ScCuSrS₃ [#63] by DFT (r2SCAN) => gap slope with pressure -11.4 meV/GPa, calculated gap slope with log volume 0.75 eV, calculated least direct gap slope with log volume -0.10 eV, hydrostatic bulk modulus 66.3 GPa
MgIBr [C2/m] by r2SCAN+rVV10 => gap slope with pressure 109 meV/GPa, calculated gap slope with log volume -1.83 eV, calculated least direct gap slope with log volume -1.97 eV, hydrostatic bulk modulus 16.9 GPa